The (113) surface of Hf2Ti5Al13 (P4/mmm) was studied in DFT-r2SCAN, where its surface energy equals 1.61 J/m2. ZrFeCo4Al2 (102) (#141) was studied in DFT-r2SCAN, where its surface energy equals 2.23 J/m2. The (010) surface of CdHg2Zn2Se5 (Imm2) (4.2 Å film) was studied in DFT-PBEsol, where its surface energy equals 0.24 J/m2. Sc5Co2In4 (100) (#55) (film 3.7 angstroms in thickness) was studied in DFT-HSE06 (remark: doubtful: it includes the strain energy of another functional's geometry), where its surface energy equals 1.27 J/m2. The (11-20) surface of BaSrPtZn (R3m) (8.9 Å film) was studied in rMS-RPBEl (remark: doubtful: it includes the strain energy of another functional's geometry), where its surface energy equals 0.49 J/m2. Within r2SCAN+rVV10, ordered MgSe0.75S0.25 (11-23) (#160) is found to have a surface energy of 0.81 J/m2. Within DFT-r2SCAN, NaTmS2 (0001) (#166) (top layer a half-occupied layer of Na, then S) is found to have a surface energy of 0.60 J/m2. Within DFT-PBEsol, the (012) surface of Lu3Pd2Ga9 (Immm) is found to have a surface energy of 1.19 J/m2.